| Compound | Symmetry | Method | Formation energy per atom [eV/atom] |
|---|---|---|---|
| Sr2Pd12Ga7 | P-6 | r2SCAN | -0.70 |
| PtRhAl2 | I-4m2 | r2SCAN | -0.91 |
| CaSc2O4 | Fd-3m | r2SCAN | -3.67 |
| Cs(UO2)2(C2O4)2(OH)·H2O | P21/m | r2SCAN+U | -1.97 |
| Fe6CoGe | P4/mmm | r2SCAN | -0.07 |
| HfCoP | P21/m | r2SCAN | -1.06 |
| Na2AlScTe4 | P2/m | PBEsol | -0.87 |
| MnCo4Ge6 | I-42m | r2SCAN | -0.07 |